Task: estimate the r²SCAN result for Cu2Ge2O5 in Pnma.
Answer: conventional cell volume (Z = 4) 581.0 Å³

Q: What does r²SCAN give for orthorhombic Al1 C1 V3 in Cmcm?
A: The conventional cell volume is 243.6 Å³ and the number of atoms in the cell is 20.

Task: estimate the r²SCAN result for tetragonal Ge1 Mg2 P4 Sn1 in I-4.
Answer: conventional cell volume 376.3 Å³ and number of formula units Z 2

Task: estimate the r2SCAN+D4 result for zinc-blende InAs in F-43m.
Answer: conventional cell volume (8 atoms) 225.5 Å³

Task: estimate the PET-OMat-S (machine-learned potential) result for tetragonal Al1 Co2 Mn1 in P4_2/mmc.
Answer: conventional cell volume (Z = 4) 184.6 Å³

Q: What does r2SCAN+U give for tetragonal Ce1 Co1 O8 Pa2 in P4_2/nnm?
A: The conventional cell volume (24 atoms) is 303.4 Å³.

Task: estimate the r2SCAN+rVV10 result for cubic Ag2 Hg3 Se4 in P-43m.
Answer: conventional cell volume (9 atoms) 239.5 Å³

Task: estimate the LDA result for cubic Cd1 Ni1 Rh1 Sc1 in F-43m.
Answer: conventional cell volume 237.4 Å³, number of formula units Z 4 and volume per atom 14.83 Å³